First-principles data

[r2SCAN meta-GGA] HfCu4GeO8 (space group C2/m, no. 12): average distance from the Cu site to its first coordination shell = 2.034 Å